Within HSE (25% exact exchange, 33% in cubic BN) defect energies in mass action, a crystal of BAs with beryllium doping of 10^18.83 per cm³, thermally annealed at 600 °C following 900 °C growth at anion share 0 under hydrogen at 10^−1 bar is found to have a log10 of the holes per cm³ of 18.83 and a supersaturation of -0.117 eV.

Within LDA, TiCuAl (space group I4mm) is found to have a density of states within about 0.2 eV of the Fermi level of 0.744 states/eV per atom, a mean Fermi velocity of 2.959 10⁵ m/s, a shear modulus (Hill average) of 70.57 GPa, a Young's modulus (Hill average) of 182.0 GPa, a Poisson's ratio (Hill average) of 0.289 and a longitudinal speed of sound in a polycrystal of 6.514 km/s.

Within r2SCAN, Hg₅Al (space group P6₃/mmc) is found to have a computed band gap of 0.00 eV.

Within rev-vdW-DF2, SrMgSi (space group P4/nmm) is found to have a volume of 25.5 Å³/atom.

WSTe (space group F4̄3m) was studied in PBEsol, where its bulk modulus equals 68 GPa.

Within LDA, Ca₃Ru(CN)₄ (space group P1̄) is found to have a density of 3.16 g/cm³.

Within optB86b-vdW, at 0 K, by one route, WSBr₄ (tungsten sulfide tetrabromide) (space group I4) is found to have a spontaneous polarisation of 50.7 μC/cm².

SrPbTi₂O₆ (space group Fm3̄m) (+1% (001) biaxial strain) was studied in PBEsol, where its computed smallest direct gap equals 1.893 eV.

Within PBEsol, LaBiAl2O6 (space group I-42m) (+1.5% uniaxial strain along [100]) is found to have a mean electron effective mass of 0.30 m_e.

defect chalcopyrite CdGa2S4 (space group I-4) was studied in vdW-DF3-opt2, where its density equals 4.02 g/cm³ and its energy above competing phases equals -25 meV/atom. Experiment gives CdGa2S4 (I-4) a density of 4.03 g/cm³ (defect chalcopyrite).

TaAlRu₂ (space group P4/mmm) was studied in PBEsol, where its lowest optical phonon at the zone centre (negative if imaginary) equals 138.0 cm⁻¹, its resistivity from phonons at 300 K (in the basal plane) equals 8.183 μΩ cm, its resistivity from phonons at 300 K (along c) equals 25.34 μΩ cm, its electron-phonon coupling constant λ equals 0.187 and its electrons' mean free path at 300 K equals 34.23 nm.

Within r2SCAN, CuSbF₇ (space group Imma) is found to have a density of 3.75 g/cm³, an energy above competing phases of -13 meV/atom and a cohesive energy of 3.66 eV/atom.

Within PBE, hcp rhenium (space group P6₃/mmc) (-3% (101̄0) biaxial strain) is found to have a density of states within about 0.2 eV of the Fermi level of 0.895 states/eV per atom, an energy relative to the unstrained cell of 58.65 meV/atom and a mean in-plane stress, positive in tension of -21.80 GPa.

CaSSe₄ (space group Cmcm) was studied in r2SCAN, where its volume equals 30.6 Å³/atom.

Within r2SCAN, LuMgPd₂ (space group P6₃/mmc) is found to have a formation energy of -0.82 eV/atom.

Within r2SCAN+rVV10, K₂PdAs₂ (space group Cmcm) is found to have a density of 4.05 g/cm³, an energy above competing phases of -68 meV/atom and a cohesive energy of 3.09 eV/atom.